Simulation summary

- monoclinic Au6AlSn (C2/m, #12): r²SCAN hull distance 59 meV/atom, cohesive energy (E_coh) 3.53 eV per atom, electronic DOS g(E_F) 0.26 per eV per atom, γ_band 4.96 mJ/(mol K²), density 14.8 g/cm3, ΔH_f (incl. SOC) -0.107 eV per atom
- orthorhombic PdTeSe (Pmn2_1, #31): r²SCAN hull distance 46 meV/atom, cohesive energy (E_coh) 3.25 eV per atom, electronic DOS g(E_F) 0.44 per eV per atom, γ_band 3.12 mJ/(mol K²), density 7.42 g/cm3, ΔH_f (incl. SOC) -0.277 eV per atom
- ScFe4In (F-43m): r²SCAN hull distance 87 meV/atom, cohesive energy (E_coh) 4.28 eV per atom, electronic DOS g(E_F) 0.84 per eV per atom, γ_band 11.88 mJ/(mol K²), density 7.16 g/cm3
- orthorhombic Pt2GaSi (Pmmn, #59): r²SCAN hull distance 62 meV/atom, cohesive energy (E_coh) 5.41 eV per atom, electronic DOS g(E_F) 0.32 per eV per atom, γ_band 3.00 mJ/(mol K²), density 12.41 g/cm3, ΔH_f (incl. SOC) -0.665 eV per atom
- orthorhombic YSc2Ag (Pnma, #62): r²SCAN hull distance 61 meV/atom, cohesive energy (E_coh) 3.86 eV per atom, electronic DOS g(E_F) 0.78 per eV per atom, γ_band 7.32 mJ/(mol K²), density 4.83 g/cm3
- tetragonal Ba2Pt4CuGa3 (P-4m2, #115): r²SCAN hull distance 57 meV/atom, cohesive energy (E_coh) 4.69 eV per atom, electronic DOS g(E_F) 0.44 per eV per atom, γ_band 10.4 mJ/(mol K²), density 10.7 g/cm3, ΔH_f (incl. SOC) -0.733 eV per atom
- orthorhombic La5AuSn2 (Pbam, #55): r²SCAN hull distance 12 meV/atom, cohesive energy (E_coh) 4.49 eV per atom, electronic DOS g(E_F) 0.61 per eV per atom, γ_band 11.60 mJ/(mol K²), density 7.06 g/cm3, ΔH_f (incl. SOC) -0.801 eV per atom
- orthorhombic La3B2N4 (Immm, #71): r²SCAN hull distance 0.0 meV/atom, cohesive energy (E_coh) 6.33 eV per atom, electronic DOS g(E_F) 0.12 per eV per atom, γ_band 2.43 mJ/(mol K²), density 6.40 g/cm3 [lab value: density 6.42 g/cm³ (orthorhombic, calculated from X-ray cell, X-ray diffraction)]
- Y2RhZn3 (Cm): r²SCAN hull distance 41 meV/atom, cohesive energy (E_coh) 3.58 eV per atom, electronic DOS g(E_F) 0.62 per eV per atom, γ_band 8.76 mJ/(mol K²), density 6.88 g/cm3
- monoclinic Ba2Ru2P2N (C2/m, #12): r²SCAN hull distance 88 meV/atom, cohesive energy (E_coh) 4.94 eV per atom, electronic DOS g(E_F) 0.41 per eV per atom, γ_band 6.79 mJ/(mol K²), density 6.40 g/cm3
- orthorhombic La4Cu5As8 (Amm2, #38): r²SCAN hull distance 10 meV/atom, cohesive energy (E_coh) 4.35 eV per atom, electronic DOS g(E_F) 0.15 per eV per atom, γ_band 5.9 mJ/(mol K²), density 7.15 g/cm3
- tetragonal TiNi12Zn3 (P4/mmm, #123): r²SCAN hull distance 11 meV/atom, cohesive energy (E_coh) 4.26 eV per atom, electronic DOS g(E_F) 0.64 per eV per atom, γ_band 24.0 mJ/(mol K²), density 8.86 g/cm3
- AgInSbSe4 (Imma): r2SCAN+rVV10 hull distance 38 meV/atom, cohesive energy (E_coh) 3.13 eV per atom, electronic DOS g(E_F) 0.36 per eV per atom, γ_band 5.95 mJ/(mol K²), density 5.97 g/cm3, ΔH_f (incl. SOC) -0.347 eV per atom
- Rh6Ir2Pt (C2/m): r²SCAN hull distance 3 meV/atom, cohesive energy (E_coh) 5.87 eV per atom, electronic DOS g(E_F) 1.19 per eV per atom, γ_band 25.29 mJ/(mol K²), density 15.79 g/cm3, ΔH_f (incl. SOC) -0.039 eV per atom
- tetragonal Sc12RuAl3 (P4/mmm, #123): r²SCAN hull distance 98 meV/atom, cohesive energy (E_coh) 4.31 eV per atom, electronic DOS g(E_F) 0.77 per eV per atom, γ_band 29.0 mJ/(mol K²), density 3.50 g/cm3
- Hf2TlC (P63/mmc): r²SCAN hull distance 0.0 meV/atom, cohesive energy (E_coh) 6.33 eV per atom, electronic DOS g(E_F) 0.23 per eV per atom, γ_band 2.20 mJ/(mol K²), density 13.41 g/cm3, ΔH_f (incl. SOC) -0.747 eV per atom [lab value: density 13.65 g/cm³ (M2AX (211 MAX phase), theoretical density from lattice parameters)]
- monoclinic Ra5IrBr5 (C2/m, #12): r2SCAN+rVV10 hull distance 100 meV/atom, cohesive energy (E_coh) 3.77 eV per atom, electronic DOS g(E_F) 0.22 per eV per atom, γ_band 5.7 mJ/(mol K²), density 5.91 g/cm3
- cubic NiPdGaAl (F-43m, #216): r²SCAN hull distance 93 meV/atom, cohesive energy (E_coh) 4.37 eV per atom, electronic DOS g(E_F) 0.36 per eV per atom, γ_band 3.40 mJ/(mol K²), density 8.27 g/cm3
- monoclinic Y5Pd2 (C2/c, #15): r²SCAN hull distance 12 meV/atom, cohesive energy (E_coh) 4.65 eV per atom, electronic DOS g(E_F) 1.17 per eV per atom, γ_band 19.25 mJ/(mol K²), density 5.66 g/cm3
- monoclinic Rb3Pa2PuTe6 (C2/m, #12): r2SCAN+rVV10 hull distance 0.0 meV/atom, cohesive energy (E_coh) 4.17 eV per atom, electronic DOS g(E_F) 0.41 per eV per atom, γ_band 11.5 mJ/(mol K²), density 6.25 g/cm3, ΔH_f (incl. SOC) -1.242 eV per atom
- monoclinic CsAgPaSe4 (P2_1/m, #11): r2SCAN+rVV10 hull distance 52 meV/atom, cohesive energy (E_coh) 4.24 eV per atom, electronic DOS g(E_F) 0.12 per eV per atom, γ_band 1.96 mJ/(mol K²), density 6.61 g/cm3, ΔH_f (incl. SOC) -1.160 eV per atom
- orthorhombic ScRhP (Pnma, #62): r²SCAN hull distance 0.0 meV/atom, cohesive energy (E_coh) 5.68 eV per atom, electronic DOS g(E_F) 0.64 per eV per atom, γ_band 4.53 mJ/(mol K²), density 6.56 g/cm3
- tetragonal Ca4La2Sb3O2 (I4/mmm, #139): r2SCAN+rVV10 hull distance 18 meV/atom, cohesive energy (E_coh) 4.90 eV per atom, electronic DOS g(E_F) 0.27 per eV per atom, γ_band 7.0 mJ/(mol K²), density 4.88 g/cm3, ΔH_f (incl. SOC) -2.045 eV per atom
- Tb2Fe17C3 (R-3m): r²SCAN hull distance 47 meV/atom, electronic DOS g(E_F) 0.51 per eV per atom, γ_band 26.4 mJ/(mol K²), density 7.88 g/cm3, total magnetic moment without the 4f contribution 41.88 μB per formula unit